Computed values

| compound | symmetry | theory | remark | result |
|---|---|---|---|---|
| MgIrB | P6$_2$22, no. 180 | r²SCAN | - | total moment μ$_{tot}$ 0.00 μB per formula unit |
| Rb2PuTe3 | C2/m | r2SCAN+rVV10 | - | total magnetic moment 0.00 μB/formula unit |
| AgMnPO5 | P-1 | GGA-PBEsol | - | magnetic moment 0.00 μB per formula unit |
| K$_2$Li$_2$PuO$_4$ | C2/m, no. 12 | r2SCAN+U | - | magnetic moment per formula unit 0.00 μB |
| Sc$_2$CrVO$_6$ | R3, no. 146 | r2SCAN+U | - | total magnetic moment 0.00 μB per formula unit |
| NaFePdF$_6$ | R3, no. 146 | r2SCAN+rVV10 | - | magnetic moment 3.00 μB/formula unit |
| Ag2Se | Cmcm | r2SCAN+rVV10 | - | net magnetic moment 0.00 μB/formula unit |
| MnRu | Pm$\bar{3}$m, no. 221 | r²SCAN | - | total moment μ$_{tot}$ 3.15 μB per formula unit |
| V$_4$Ru$_8$GaSi$_3$ | Pmmm, no. 47 | HLE17 | another spin order may be lower | magnetic moment 4.34 μB per formula unit |
| Ir$_2$SnB$_2$ | Fddd, no. 70 | GGA-PBE | - | total spin moment per formula unit 0.00 μB |
| Pb2O(SO4) | C2/m | r2SCAN0 | - | total magnetic moment per formula unit 0.00 μB |
| CrFeB$_2$ | I4$_1$md, no. 109 | revPBE | other calculations of this phase find no net moment | total spin moment 2.04 μB per formula unit |
| Li2RuNbO6 | R3 | r²SCAN | - | net magnetic moment 0.00 μB/formula unit |
| GdPt$_2$Si | Pnma, no. 62 | PBE+U | - | total magnetic moment 7.19 μB/formula unit |
| ZnFeAuSe$_3$ | Pmn2$_1$, no. 31 | r2SCAN+rVV10 | the magnetic order is undecided | total magnetic moment 0.01 μB/formula unit |
| Ba$_3$Pd$_2$O$_7$ | I4/mmm, no. 139 | r²SCAN | - | total moment μ$_{tot}$ 0.00 μB per formula unit |